Simulation summary

## Co2 In1 Ta2 (space group P4/mbm, no. 127)
DFT (r2SCAN) results
energy above hull: 67 meV/atom
cohesive energy: 5.65 eV/atom
states at Fermi level: 0.28 per eV per atom
unenhanced Sommerfeld coefficient: 3.35 mJ/(mol K²)
density: 12.89 g/cm³
formation energy with spin-orbit coupling: -0.103 eV/atom